Computed values

## GeSe₂ (Pna2₁)
r²SCAN+D4 results
cell volume V: 324.5 Å³
number of formula units Z: 4

## LiCl (P6₃/mmc)
DFT (r2SCAN) results
unit cell volume: 78.51 Å³
number of formula units Z: 2

## Hf₆NiPd₂ (I4/mcm)
DFT-PBE results
cell volume V (36 atoms): 692.6 Å³

## Fe₂Pd₃Au (Cmmm)
DFT-PBEsol results
unit cell volume (Z = 2): 169.3 Å³